1. quadruple perovskite Cu$_{3}$Mn$_{4}$ThO$_{12}$: r²SCAN+U unit cell volume (Z = 2) 399.6 Å³